Simulation summary

triclinic MgMn<sub>5</sub>FeO<sub>12</sub> [#1] | r2SCAN+U+rVV10 | hole mass within layers 31 m_e | hole density of states mass 17 m_e | effective density of valence states at 300 K 1.8e+21 per cm³ | distance to the next valence band of its spin 0.88 eV | distance to the valence top of the other spin 0.92 eV